## AlTb₃ in Pm3̄m
r2SCAN results
elastic modulus c11: 88.7 GPa
elastic modulus c12: 32.7 GPa
elastic modulus c44: 41.3 GPa

## Ti₄GeSi₇ in P1̄
r2SCAN results
elastic modulus c24: -20.4 GPa
elastic modulus c25: 0.1 GPa
elastic modulus c26: 0.0 GPa
elastic modulus c34: -0.6 GPa
elastic modulus c35: 0.0 GPa
elastic modulus c36: -0.1 GPa

## AlGa₂Pt₄Sr in R3̄m
r2SCAN results
elastic modulus c11: 206 GPa
elastic modulus c12: 120 GPa
elastic modulus c13: 71.8 GPa
elastic modulus c33: 114 GPa
elastic modulus c44: 39.1 GPa
elastic modulus c14: 0.8 GPa

## C₂₆H₃₉Cl₂N₂O₄Y in C2
r2SCAN+rVV10 results
elastic modulus c44: 3.6 GPa
elastic modulus c55: 6.4 GPa
elastic modulus c66: 4.8 GPa
elastic modulus c15: -1.9 GPa
elastic modulus c25: 1.6 GPa
elastic modulus c35: -1.4 GPa

## Cr₂ThGe₂ in I4/mmm
r2SCAN results
elastic modulus c11: 185 GPa
elastic modulus c12: 69.3 GPa
elastic modulus c13: 70.8 GPa
elastic modulus c33: 177 GPa
elastic modulus c44: 66.2 GPa
elastic modulus c66: 67.8 GPa

## RuV₃ in Cmcm
r2SCAN results
elastic modulus c11: 427 GPa
elastic modulus c12: 144 GPa
elastic modulus c13: 146 GPa
elastic modulus c22: 368 GPa
elastic modulus c23: 213 GPa
elastic modulus c33: 357 GPa

## SrCa3Cu2O6 in Cm
r2SCAN results
elastic modulus c11: 244 GPa
elastic modulus c12: 108 GPa
elastic modulus c13: 61.9 GPa
elastic modulus c22: 259 GPa
elastic modulus c23: 48.5 GPa
elastic modulus c33: 179 GPa

## MgSr₆Ba₁₂ in R3̄
r2SCAN results
elastic modulus c15: -0.5 GPa

## Y₂SiO₇C in P1̄
r2SCAN results
elastic modulus c44: 44.9 GPa
elastic modulus c55: 74.1 GPa
elastic modulus c66: 54.5 GPa
elastic modulus c14: 3.7 GPa
elastic modulus c15: 2.0 GPa
elastic modulus c16: -3.6 GPa

## InZnNd in P6₃/mmc
r2SCAN results
elastic modulus c11: 146 GPa
elastic modulus c12: 38.3 GPa
elastic modulus c13: 39.7 GPa
elastic modulus c33: 81.6 GPa
elastic modulus c44: 55.3 GPa

## In₆Mg₅Sr in Cmmm
r2SCAN results
elastic modulus c11: 67.9 GPa
elastic modulus c12: 25.6 GPa
elastic modulus c13: 31.2 GPa
elastic modulus c22: 61.0 GPa
elastic modulus c23: 34.1 GPa
elastic modulus c33: 65.3 GPa

## NbSbSe₄ in C2/m
r2SCAN+rVV10 results
elastic modulus c11: 43.0 GPa
elastic modulus c12: 10.2 GPa
elastic modulus c13: 29.7 GPa
elastic modulus c22: 99.5 GPa
elastic modulus c23: 25.9 GPa
elastic modulus c33: 87.6 GPa

## BiLa₂O₅ in C2
r2SCAN results
elastic modulus c46: -14.5 GPa

## C₁₄H₁₀N₂O in P1̄
r2SCAN+rVV10 results
elastic modulus c11: 27.4 GPa
elastic modulus c12: 10.8 GPa
elastic modulus c13: 14.2 GPa
elastic modulus c22: 27.4 GPa
elastic modulus c23: 8.6 GPa
elastic modulus c33: 14.6 GPa

## WAgCa₂O₆ in P2₁/c
r2SCAN results
remark: elastically unstable
elastic modulus c46: 14.9 GPa

## CoFeTi₆ in I4/mmm
r2SCAN results
elastic modulus c11: 186 GPa
elastic modulus c12: 102 GPa
elastic modulus c13: 86.4 GPa
elastic modulus c44: 74.2 GPa
elastic modulus c66: 85.0 GPa

## cobalt digermanide (CoGe₂) in Cmce
r2SCAN results
elastic modulus c11: 251 GPa
elastic modulus c12: 91.4 GPa
elastic modulus c13: 90.5 GPa
elastic modulus c22: 260 GPa
elastic modulus c23: 86.7 GPa
elastic modulus c33: 261 GPa

## MnMg₅Sb₄ in P3m1
r2SCAN+rVV10 and PBEsol+U results
elastic modulus c11: 83.2 GPa
elastic modulus c12: 41.3 GPa
elastic modulus c13: 24.6 GPa
elastic modulus c33: 89.6 GPa
elastic modulus c44: 17.9 GPa
elastic modulus c14: -4.5 GPa

## Fe6NiPt5 in Immm
r2SCAN results
elastic modulus c44: 100 GPa
elastic modulus c55: 138 GPa
elastic modulus c66: 103 GPa

## La2SnTe in C2/c
r2SCAN+rVV10 results
elastic modulus c11: 91.2 GPa
elastic modulus c12: 53.7 GPa
elastic modulus c13: 13.1 GPa
elastic modulus c22: 89.9 GPa
elastic modulus c23: 14.0 GPa
elastic modulus c33: 127 GPa

## C14 Be₂Fe in P6₃/mmc
r2SCAN results
elastic modulus c11: 365 GPa
elastic modulus c12: 48.2 GPa
elastic modulus c13: 43.5 GPa
elastic modulus c33: 384 GPa
elastic modulus c44: 150 GPa

## ScSe2 in P-1
r2SCAN+rVV10 results
elastic modulus c11: 95.5 GPa
elastic modulus c12: 12.3 GPa
elastic modulus c13: 21.3 GPa
elastic modulus c22: 36.6 GPa
elastic modulus c23: 25.9 GPa
elastic modulus c33: 75.2 GPa

## Pt₂Pd₄La₂B in I4/mmm
r2SCAN results
remark: elastically unstable
elastic modulus c11: 121 GPa
elastic modulus c12: 180 GPa
elastic modulus c13: 109 GPa
elastic modulus c33: 180 GPa
elastic modulus c44: -1.2 GPa
elastic modulus c66: 23.1 GPa

## La4AsSe3 in Pm-3m
r2SCAN+rVV10 results
elastic modulus c11: 185 GPa
elastic modulus c12: 20.7 GPa
elastic modulus c44: 23.9 GPa